{"compound": "Ho₅Ge₃C", "space_group": "P6₃/mcm", "method": "r²SCAN", "nearest neighbours (Ho–C) [Å]": 2.45, "nearest neighbours (Ho–Ge) [Å]": 2.99}
{"compound": "BaTa₂O₆", "space_group": "Pmma", "system": "CB electrons", "method": "HSE06 + spin-orbit coupling", "Seebeck coefficient at 300 K (doping 1e+18 per cm³) [μV/K]": -543, "Seebeck coefficient at 300 K (doping 1e+19 per cm³) [μV/K]": -346, "Seebeck coefficient at 300 K (doping 1e+20 per cm³) [μV/K]": -158, "Seebeck coefficient at 300 K (doping 1e+21 per cm³) [μV/K]": -30}
{"compound": "Ca₂MgSb₂", "space_group": "Cmc2₁", "method": "r2SCAN+rVV10", "volume [Å³ per atom]": 30}
{"compound": "Ba(NO₃)Cl", "space_group": "Pnma", "system": "yttrium on the barium site", "method": "r2SCAN with HSE06 band edges", "remark": "further charges may be stable", "zero phonon line (hole capture at charge -1) [eV]": 3.52, "relaxation energy (hole capture at charge -1) [eV]": 2.14, "emission peak if radiative (hole capture at charge -1) [eV]": 1.38, "emission width at 300 K (hole capture at charge -1) [eV]": 0.86}
{"compound": "Rh₃Se₈", "space_group": "R-3", "method": "r²SCAN", "reflectance (450 nm) [%]": 46, "reflectance (550 nm) [%]": 49, "reflectance (633 nm) [%]": 45, "reflectance (650 nm) [%]": 45}
{"compound": "Mn₂Co₂₁B₆", "space_group": "Fm-3m", "method": "r²SCAN", "field gradient Vzz (Mn) [×10²¹ V/m²]": 0.00, "field gradient Vzz (B) [×10²¹ V/m²]": 0.30, "field gradient's asymmetry (B)": 0.00, "quadrupole coupling size (B) [MHz]": 0.293, "highest NQR line (B) [MHz]": 0.146}
{"compound": "MnNbVO₆", "space_group": "Cm", "system": "temperature: 300 K", "method": "r2SCAN+U", "frequency below which heat is carried in 100 nm grains (50%) [cm-1]": 101, "frequency below which heat is carried in 100 nm grains (90%) [cm-1]": 498}
{"compound": "Ba2LuWO6", "space_group": "P4/mmm", "system": "+2% uniaxial strain along [100]", "method": "MVS", "density of states within about 0.2 eV of the Fermi level [states/eV per atom]": 0.120}